r2SCAN run on rhombohedral silver bismuth diselenide(10-11) surface, terminated by half a plane of Ag over Se finished: Ag surface-atom displacement along the outward normal, referenced to the slab center = -1.27 Å
r2SCAN run on BaYInO4 in P21/c finished: electric field gradient (EFG) Vzz at indium nuclei = 7.24 ×10²¹ V/m², quadrupole asymmetry parameter for indium = 0.42, magnitude of the In quadrupole coupling constant = 135 MHz, frequency of the uppermost In NQR line = 22.2 MHz
LDA run on TaPtZn2 in P4mm finished: volume per atom = 14.4 Å3/atom
r2SCAN run on SnN3Cl in P21/m finished: volume per atom = 17.5 Å3/atom
r2SCAN run on SrCo3P2 in C2/m finished: enthalpy of formation = -0.60 eV atom⁻¹
PBEsol run on Ta4Au in Fmmm finished: volume per atom = 17.5 Å3/atom
r2SCAN run on Na2AgF4 in P21/c finished: magnetization M = 0.00 μB per atom
r2SCAN run on NbV2Pd8 in C2/m finished: ωp = 2.01 eV, √⟨v_F²⟩ = 1.78 ×10⁵ m/s, ρλ = 24.1 ×10⁻¹⁶ Ω m², minimum plasma energy ħω_p = 1.88 eV, largest principal plasma frequency = 2.20 eV, ρ0λ along the best axis = 20.5 ×10⁻¹⁶ Ω m²
r2SCAN run on Sc2HfC2Br in P63/mmc finished: area-averaged γ of the equilibrium crystal shape (ECS) = 0.92 J/m^2, surface area fraction of the dominant form on the equilibrium crystal shape = 59 %, equilibrium morphology flatness = 3.11, crystal elongation from the Wulff construction = 1, sphericity of the Wulff shape = 0.74, nanoparticle formation energy (size 5 nm) = -1.030 eV atom⁻¹
HSE06 run on Ge(BO3)Cl in P213 finished: magnetization M = 0.00 μB per atom
r2SCAN+rVV10 run on (OF2)(SF6) in P1 finished: energy relative to competing phases = 30 meV/atom
vdW-DF3-opt2 run on YbP in Fm-3m finished: elastic stiffness coefficient c33 = 183 GPa, elastic stiffness coefficient c44 = 25.5 GPa, elastic stiffness coefficient c66 = 25.5 GPa [expt.: C44 = 62 GPa (NaCl structure, single crystal, Brillouin scattering)]
r2SCAN+rVV10 run on Cs2YCuBr6 in Fm-3m finished: volume per atom = 32.1 Å3/atom
r2SCAN run on Ca2N2S in C2/c finished: electronic density of states near the Fermi level (within about 0.4 eV) = 0.504 states/eV per atom
PBEsol run on Fe7Co3Al10 in P2/m (remark: the magnetic order is undecided) finished: magnetization M = 0.20 μB per atom
HSE06 run on samarium metaborate (SmB3O6) in C2/c, CB electrons finished: absolute Seebeck coefficient S(T = 600 K) at doping level N = 1e+18 cm⁻³ = -768 uV/K, absolute Seebeck coefficient S(T = 600 K) at doping level N = 1e+19 cm⁻³ = -569 uV/K, absolute Seebeck coefficient S(T = 600 K) at doping level N = 1e+20 cm⁻³ = -371 uV/K, absolute Seebeck coefficient S(T = 600 K) at doping level N = 1e+21 cm⁻³ = -172 uV/K